r²SCAN+U predicts that monoclinic KBa7Cu4(AsO4)7(SO4) in Pm has a unit cell volume (52 atoms) of 890.2 Å³.
DFT-PBE gives orthorhombic HfTiSi2 in Pmn2_1 a unit cell volume (8 atoms) of 128.3 Å³.
GAM gives monoclinic Mg2Hg2PbGe3As8 in C2 a unit cell volume of 908.1 Å³ and a number of atoms in the cell of 32.
DFT-r2SCAN predicts that fluorite-type LaH2 in Fm-3m has a unit cell volume (Z = 4) of 182.5 Å³.
r²SCAN-L predicts that antiperovskite Na3TeH has a unit cell volume of 102.6 Å³, a number of formula units Z of 1 and a volume per atom of 20.52 Å³.
DFT-PBEsol gives triclinic Ba2Y2Zn3Ag5 in P1 a unit cell volume of 281.7 Å³ and a number of formula units Z of 1.
DFT-r2SCAN predicts that tetragonal NaReO4 in I4_1/a has a unit cell volume of 329.5 Å³ and a number of atoms in the cell of 24.
AM05 gives BiPSe3 in P21/m a unit cell volume (10 atoms) of 255.9 Å³.
PET-OMat-S (machine-learned potential) predicts that hexagonal AlC6 in P6/mmm (remark: doubtful: it relaxed to a cell whose proportions differ from the given one's by over 8%) has a unit cell volume (Z = 1) of 116.4 Å³.
vdW-DF3-opt2 gives NaCl-type SnTe a unit cell volume of 257.1 Å³ and a number of atoms in the cell of 8.
DFT-r2SCAN predicts that cubic Sc4Fe7Ge6 in Im-3m has a unit cell volume (Z = 2) of 502.5 Å³.
DFT-PBE gives tetragonal TaRuCo2 in P4/mmm a unit cell volume of 52.07 Å³ and a number of formula units Z of 1.
DFT-HSE06 predicts that hexagonal ScPd6Ge2 in P-62m has a unit cell volume (9 atoms) of 138.7 Å³.
DFT-r2SCAN predicts that tetragonal Ca2CoAgN in P4/mmm has a unit cell volume (Z = 1) of 91.05 Å³ and a volume per atom of 18.21 Å³.
DFT (LDA) gives Mg6SSe5 in C2/m a unit cell volume of 472.0 Å³ and a number of atoms in the cell of 24.
SevenNet-l3i5 (machine-learned potential) gives tetragonal Ti4Mo in I4/m a unit cell volume (Z = 2) of 165.8 Å³ and a volume per atom of 16.58 Å³.